CsKF2 (space group R-3m) was studied in PBEsol+D3(BJ), where its volume of the conventional unit cell (hexagonal axes) equals 255.1 Å³ and its number of formula units Z equals 3.
Within PET-OMat-S (machine-learned potential), AgCuCeK₂S₄ (space group Cm, #8) is found to have a cell volume of 436.8 Å³ and a number of atoms in the cell of 18.
Sb (space group P6₃/mmc, #194) was studied in rev-vdW-DF2, where its volume of the conventional unit cell (2 atoms) equals 54.27 Å³.
Hg4Zn2Se3Te3 (space group Cm) was studied in PET-MAD-S 1.6 (machine-learned potential), where its cell volume equals 723.8 Å³ and its number of formula units Z equals 2.
Within r2SCAN meta-GGA, MgBeSe2 (space group P-4m2) is found to have a unit-cell volume (4 atoms) of 85.81 Å³.
Cs2Bi2O5 (space group P1) was studied in HSE06 hybrid DFT, where its unit-cell volume equals 212.6 Å³, its number of formula units Z equals 1 and its volume per atom equals 23.62 Å³.
Within PET-OMat-S (machine-learned potential), Ga₂Al₄IrCe (space group P4/mmm, #123) is found to have a cell volume of 150.0 Å³, a number of atoms in the cell of 8 and a volume per atom of 18.74 Å³.
Mo₂TaS₃Se₃ (space group Cm, #8) was studied in rVV10, where its unit-cell volume equals 366.3 Å³ and its number of formula units Z equals 2.
Rb₄C₅O₁₀ (space group P2/m, #10) was studied in r2SCAN meta-GGA, where its cell volume V (19 atoms) equals 310.3 Å³.
Within MACE-MPA-0 (machine-learned potential), Pb₂Li₆NaKO₈ (space group P1, #1) is found to have a cell volume (18 atoms) of 226.5 Å³.
AlGa₂BAs₄ (space group P4̄2m, #111) was studied in SCAN+rVV10, where its volume of the unit cell (8 atoms) equals 161.1 Å³ and its volume per atom equals 20.14 Å³.
Within MACE-MPA-0 (machine-learned potential), AlAgTe₂ (space group I4̄2d, #122) is found to have a volume of the unit cell of 506.9 Å³ and a number of formula units Z of 4.
Within DFT-LDA, TeICl (space group P1, #1) is found to have a conventional cell volume (Z = 2) of 195.5 Å³ and a volume per atom of 32.59 Å³.
Within r2SCAN+rVV10, DyBO3 (space group C2/c) is found to have a unit cell volume (Z = 12) of 645.6 Å³ and a volume per atom of 10.76 Å³.
CsAgCO3 (space group Ibca) was studied in r2SCAN+rVV10, where its unit cell volume equals 811.2 Å³, its number of atoms in the cell equals 48 and its volume per atom equals 16.90 Å³.
Within GGA-PBEsol, Zr3NbAl2C2 (space group P3m1) is found to have a volume of the unit cell (8 atoms) of 129.8 Å³.
Within r2SCAN meta-GGA, Cu₆GeWS₈ (space group F4̄3m, #216) is found to have a unit-cell volume (Z = 4) of 1208 Å³.
GaLaCO (space group R3̄m, #166) was studied in HSE06 hybrid DFT, where its cell volume (hexagonal axes, 24 atoms) equals 373.6 Å³.
LiIrAl2 (space group Fm-3m) was studied in GGA-PBE, where its volume of the unit cell (Z = 4) equals 221.4 Å³.
Within GGA-PBEsol, HfBaAs₂ (space group P6₃/mmc, #194) is found to have a volume of the unit cell of 204.4 Å³, a number of atoms in the cell of 8 and a volume per atom of 25.55 Å³.
GaMgYGe₂ (space group P3m1, #156) was studied in r2SCAN meta-GGA, where its volume of the unit cell equals 108.6 Å³ and its number of formula units Z equals 1.
BaSiAs₂ (space group I4̄2d, #122) was studied in r2SCAN meta-GGA, where its unit cell volume equals 435.0 Å³ and its number of formula units Z equals 4.
Within GGA-PBEsol, Hf4Ta3C7 (space group C2/m) is found to have a unit cell volume (28 atoms) of 325.0 Å³.
AgAu (space group Pm3̄m, #221) was studied in GGA-PBE, where its volume of the conventional unit cell equals 35.96 Å³, its number of formula units Z equals 1 and its volume per atom equals 17.98 Å³.
Ag₆S₂Se (space group I4/mmm, #139) was studied in DFT-LDA, where its unit cell volume equals 339.2 Å³ and its number of atoms in the cell equals 18.
Within r2SCAN meta-GGA, Ba4Sr3LaIr4Ta4O24 (space group P-43m) is found to have a unit cell volume (Z = 1) of 528.0 Å³.
GaLa₃O (space group Pm3̄m, #221) was studied in WC, where its volume of the conventional unit cell equals 120.8 Å³ and its number of atoms in the cell equals 5.
Within r2SCAN meta-GGA, alpha-GeTe (space group R3m, #160) is found to have a conventional cell volume (hexagonal axes, 6 atoms) of 167.5 Å³.
Zn₃CoCa (space group Pm3̄m, #221) was studied in GGA-PBEsol, where its conventional cell volume (Z = 1) equals 92.97 Å³.
Within BLYP, CsInBr2 (space group R-3m) is found to have a conventional cell volume (hexagonal axes, Z = 3) of 567.8 Å³ and a volume per atom of 47.31 Å³.
Ba2SiO4 (space group P21/m) was studied in r2SCAN+D3(BJ)-ATM, where its cell volume V equals 241.7 Å³ and its number of formula units Z equals 2.
Within PET-OMat-S+D3(BJ) (machine-learned potential), Mg2MoO4 (space group C2/c) is found to have a unit cell volume of 455.6 Å³ and a number of formula units Z of 4.